Computed values

Q: What does r²SCAN+rVV10 give for strontium titanate (100) [Pm3̄m] with a silicon ditelluride (011̄1) [P3̄m1] overlayer (remark: this method failed a lab check: work of separation)?
A: The work of separation is 0.46 J m-2.

Q: What does r²SCAN+rVV10 give for zinc tin antimonide (110) [I4̄2d] with a silver iodide (110) [F4̄3m] overlayer?
A: The work of separation is 0.69 J m-2, the shortest interfacial contact distance is 2.64 angstrom and the dipole at the interface is 0.40 eV.

Task: estimate the r²SCAN+rVV10 result for antimony selenide (101) [Pnma] with a copper monotelluride (001) [Pmmn] overlayer (remark: this method failed a lab check: work of separation).
Answer: work of separation 0.22 J m-2

Q: What does r²SCAN+rVV10 give for antimony(0001) on Si-terminated cobalt monosilicide (111)?
A: The work of separation is 1.49 J m-2, the contact angle is 0 degrees and the interlayer distance at the interface is 1.49 angstrom.

Task: estimate the r²SCAN+rVV10 result for cadmium cyanamide (011̄2) [R3̄m] with a bismuth selenide (0001) [R3̄m] overlayer.
Answer: work of separation 0.38 J m-2, shortest interfacial contact distance 2.99 angstrom and interfacial dipole energy -0.32 eV

Task: estimate the r²SCAN+rVV10 result for molybdenum ditelluride (0001) [P6₃/mmc] with a tungsten(111) [Pm3̄n] overlayer (remark: this method failed a lab check: work of separation).
Answer: work of separation 2.08 J m-2

Task: estimate the r²SCAN+rVV10 result for germanium monosulfide (100) [Pnma] with a silver(100) [Fm3̄m] overlayer, coincidence cell 2 (remark: this method failed a lab check: work of separation).
Answer: work of separation 0.927 J m-2

Task: estimate the r²SCAN+rVV10 result for AlGaN₂(100) [Pmc2₁] [wurtzite (11-20)] with a zirconium disilicide (010) [Cmcm] overlayer (remark: this method failed a lab check: work of separation).
Answer: work of separation 3.16 J m-2